DFT results

With PBEsol, we obtain for AlN: AlN with 1 C, 2 Sc and 1 H added, and 2 Al and 1 N removed, in charge state +1, structure ddd6d4 an energy change from the start of -0.02 eV.
Calculations on Si: silicon with 2 P added and 3 Si removed, structure 256dfe with PBEsol yield an energy change from the start of 0.40 eV.
Calculations on WS2: monolayer WS2 with 3 S removed, structure 645b14 with r2SCAN yield an energy change from the start of -0.41 eV.
With PBEsol, we obtain for HfO2: polar orthorhombic HfO2 with 1 H added, in charge state +1, structure 340821 an energy change from the start of -0.73 eV.
With PBEsol, we obtain for single-layer MoTe2 after addition of 1 N, 1 O and 1 H and removal of 1 Mo (structure 897146) an energy change from the start of 0.03 eV.
With PBEsol, we obtain for MoS2: monolayer MoS2 with 1 C and 1 H added, and 3 S removed, structure 3bc8c1 an energy change from the start of 0.27 eV.
With r2SCAN, we obtain for ZrO2: monoclinic ZrO2 with 2 Al and 1 Cl added, and 2 Zr removed, in charge state −1, structure b98b2e an energy change from the start of -1.85 eV.
Calculations on Al2O3: α-Al2O3 with 1 Al and 1 H added, in charge state +2, structure 92a87c with PBEsol yield an energy change from the start of -3.10 eV.